Q: What does r2SCAN+rVV10 give for Ta2Te3 (C2/m, No. 12)?
A: The theoretical layer band gap is 0.00 eV.

Q: What does HSE06 hybrid DFT give for InVTe2O8 (P21/c)?
A: The theoretical layer band gap is 4.68 eV.

Q: What does r2SCAN+rVV10 give for Nb2CSe2 (P-3m1, No. 164)?
A: The theoretical layer band gap is 0.00 eV.

Q: What does HSE06 hybrid DFT give for Al2Mg2Te5 (P-3m1, No. 164)?
A: The theoretical layer band gap is 1.61 eV.

Task: estimate the r2SCAN+rVV10 result for PbLiKO2 (C2/m, No. 12).
Answer: theoretical layer band gap 3.14 eV, theoretical layer least direct gap 3.35 eV and theoretical layer band gap with spin-orbit coupling 3.12 eV

Q: What does HSE06 hybrid DFT give for FeCH3PO3·H2O (P21, No. 4)?
A: The theoretical layer band gap is 3.80 eV.

Q: What does HSE06 hybrid DFT give for MnBi2Te4 (R-3m, No. 166)?
A: The theoretical layer band gap is 1.40 eV.